Computed values

Formula & Space group & Case & Method & Remark & Result \\
\hline
Mo2NiPtTi8 & I4/mmm & under biaxial strain of -1.5% in the (100) plane & hybrid DFT (HSE06) & - & theoretical VBM–CBM gap 0.00 eV \\
N3Nb2Ti2 & I4/mmm & constrained to the Ti2Mo2N3 lattice & vdW-DF-cx & - & theoretical VBM–CBM gap 0.00 eV \\
Rh3SbZn2 & P-3m1 & +3% [11-20] uniaxial strain & PET-OMat-S (machine-learned potential) & - & frequency of the lowest Γ-point optical mode (negative values denote imaginary frequencies) 87.01 cm⁻¹ \\
AlFe2InRh2Ti2 & P-4m2 & - & DFT (r2SCAN) & - & density of states at the Fermi level 0.35 per eV per atom \\
CoIrMgTa & F-43m & - & r2SCAN with spin–orbit coupling & - & Co orbital magnetic moment (spin quantization axis along a) 0.048 μB \\
Rh3Sn & P63/mmc & - & DFT (r2SCAN) & metallic, and in good metals electrons carry most of the heat & electronic contribution to the thermal conductivity at 300 K (Wiedemann–Franz law) 23 W/m·K; bulk/shear modulus ratio 2.73; longitudinal sound velocity v_L 5.32 km s⁻¹; shear sound velocity 2.64 km s⁻¹; average elastic wave velocity v_m 2.96 km s⁻¹; Debye temperature 357 K; amorphous limit of the lattice thermal conductivity 0.96 W/m·K \\
Al4AuCu3 & P4/mmm & constrained to the Rh3AuAl4 lattice & HISS+SOC & - & theoretical VBM–CBM gap 0.00 eV \\
CaLiNpO5 & C2/c & - & r2SCAN shifted to the HSE06 gap & - & static refractive index n(0) 2.02; optical dielectric constant 4.07; optical constant n at 589 nm 2.09; birefringence Δn at long wavelengths 0.080; birefringence Δn at 589 nm 0.052; V-number 18 \\